First-principles data

beryllium-doped GaAs with a dopant concentration of 10^18.42 cm⁻³, annealed at 550 °C after growth at 550 °C, an anion share of 0.52 and a hydrogen partial pressure of 10^−1 bar was studied in HSE (33% exact exchange) defect energies in mass action, where its log10 hole carrier concentration (cm-3) equals 18.42 and its dopant supersaturation equals -0.348 eV.
Within VASP (PBEsol with hybrid band edges), Ag-doped ZnTe (10^20.7 cm⁻³) grown at 1000 °C with an anion share of 1 is found to have a log10 hole carrier concentration (cm-3) of 19.52, a log₁₀(compensating charge density/cm⁻³) of 19.75, a log₁₀ solid solubility (cm⁻³) of 20.29 and a dopant supersaturation of 0.0643 eV.
a 4H-SiC crystal grown at 1425 °C (anion share 1) with Al incorporated at 10^20.1 cm⁻³ was studied in VASP (PBEsol), where its log10 hole carrier concentration (cm-3) equals 19.57, its log₁₀(compensating charge density/cm⁻³) equals 15.68 and its dopant supersaturation equals 0.147 eV.